{"formula": "Rh2TaSn", "sg": "I4/mmm", "xc": "PBEsol", "volumetric mass density [g/cc]": 13.26, "electronic density of states at the Fermi level N(EF) [per eV per atom]": 0.87}
{"formula": "SrPt2Al2", "sg": "I4/mmm, #139", "xc": "PBEsol", "volumetric mass density [g/cc]": 9.07, "electronic density of states at the Fermi level N(EF) [per eV per atom]": 0.45}
{"formula": "1T-MnO2", "sg": "P-3m1", "lab value": "MnO2 (phase not stated): cohesive energy = 1299.1 kJ/mol, or 4.4881 eV per atom (298.15 K, atomisation enthalpy at 298 K); MnO2 (pyrolusite, P42/mnm): density = 5.026 g/cm³ (given as specific gravity)", "xc": "r2SCAN+rVV10", "volumetric mass density [g/cc]": 4.64, "formation energy ΔEcp relative to the most competing phases [meV per atom]": 91, "cohesion energy [eV/atom]": 5.04}
{"formula": "CaCuAs", "sg": "P6_3/mmc, #194", "xc": "r2SCAN", "volumetric mass density [g/cc]": 4.98, "formation energy ΔEcp relative to the most competing phases [meV per atom]": -87, "cohesion energy [eV/atom]": 3.90}